Simulation summary

PBEsol+D3 run on wurtzite HgTe finished: unit cell volume (Z = 2) = 135.4 Å³
PET-OMat-S (machine-learned potential) run on L10 MnGa in P4/mmm finished: unit cell volume (Z = 1) = 26.95 Å³, volume per atom = 13.47 Å³
r2SCAN run on tetragonal YAgSb2 in P4/nmm finished: unit cell volume = 196.9 Å³, number of formula units Z = 2
r2SCAN run on orthorhombic LiCrSe2 in Pnma finished: unit cell volume = 289.6 Å³, number of formula units Z = 4
r2SCAN+rVV10 run on rhombohedral Cs3C14 in R-3 finished: unit cell volume (hexagonal axes, 51 atoms) = 669.1 Å³
r2SCAN run on hexagonal NiFe9 in P-6m2 finished: unit cell volume (10 atoms) = 118.8 Å³
r2SCAN+rVV10 run on monoclinic TbSn3Bi5 in Pm finished: unit cell volume (Z = 2) = 599.9 Å³, volume per atom = 33.33 Å³
PET-OMAD-S (machine-learned potential) run on monoclinic Cu2ZnIn2Se3S2 in Cm finished: unit cell volume = 446.6 Å³, number of atoms in the cell = 20
PET-OMAD-S (machine-learned potential) run on orthorhombic ordered WGe0.5Si1.5 in Amm2 finished: unit cell volume = 165.1 Å³, number of atoms in the cell = 12
SevenNet-0 (machine-learned potential) run on hexagonal LaIr3Zn2 in P6/mmm finished: unit cell volume (Z = 1) = 108.3 Å³, volume per atom = 18.05 Å³
optB88-vdW run on trigonal ordered Ga0.5Al0.5Te0.5S0.5 in P3m1 finished: unit cell volume = 106.2 Å³, number of atoms in the cell = 4
PET-MAD-S 1.6 (machine-learned potential) run on hexagonal ScHfN in P-6m2 finished: unit cell volume = 91.83 Å³, number of atoms in the cell = 6